Simulation summary

| Compound | Symmetry | Case | Method | Remark | Result |
|---|---|---|---|---|---|
| rhombohedral CdCN2 (01-12) on tetragonal PrOCl (001) | - | - | r2SCAN+rVV10 with HSE06 band edges | 4f levels left out | valence offset (film less substrate) 2.52 eV; conduction offset (film less substrate) 0.23 eV |
| RbCdGeAs2 | P-1 | - | r2SCAN+rVV10 | - | mean Bader charge (Rb) 0.78 e; mean Bader charge (Cd) 0.44 e; mean Bader charge (Ge) 0.34 e; mean Bader charge (As) -0.78 e |
| barium zinc cobalt fluoride BaZnCo2F8 | P-1 | - | r2SCAN+U | - | electrons per atom (filled shells, Ba 5p) 5.9; band centre from the valence band top (filled shells, Ba 5p) -10.38 eV; electrons per atom (filled shells, Zn 3d) 10; band centre from the valence band top (filled shells, Zn 3d) -4.00 eV; electrons per atom (filled shells, Co 3d) 7.1; band centre from the valence band top (filled shells, Co 3d) -2.21 eV |
| nickel germanide Ni2Ge | Pnma | - | DFT-r2SCAN | - | shear modulus 48.1 GPa; Young's modulus 133 GPa; Poisson ratio 0.38; density 9.10 g/cm³; hydrostatic bulk modulus 180 GPa; universal anisotropy index 0.30 |
| CaC2N2Se2 | C2/c | +1.2% uniaxial strain along [010] | PET-OMat-S (machine-learned potential) | without LO-TO splitting | top optical phonon 2051 cm⁻¹ |
| Si (001) covered by CaSi, with Hf segregation | - | - | r2SCAN with HSE06 band edges | this method failed its lab check | electron barrier 0.56 eV; hole barrier 0.55 eV |
| Sc5Ge3 | Fmmm | neutral Sc vacancy (11-fold site), 32-atom cell | DFT-HSE06 | - | density of states within about 0.4 eV of the Fermi level 0.573 states/eV per atom |
| LaMnSbO6 | P312 | - | r2SCAN+U shifted to the HSE06 gap | - | onset of direct absorption at 1 per μm 4.37 eV; calculated onset above band gap 0.09 eV; onset of direct absorption at 10 per μm 4.49 eV; direct absorption at 589 nm 0.00 per μm; efficiency of an ideal solar cell 0.5 μm thick by direct absorption 0.0 % |